Compound  Space group  Functional  Result
calcium cyanamide  R3̄m, no. 166  r2SCANh  unit-cell volume (hexagonal axes) 173.5 Å³; number of formula units Z 3
Pb2ZnCl6  I4/mmm  DFT-r2SCAN  unit-cell volume 434.0 Å³; number of atoms in the cell 18